Simulation summary

* MgZnSnSe4 in I-4: r2SCAN and r2SCAN+rVV10 total (electronic + ionic) dielectric constant 9.2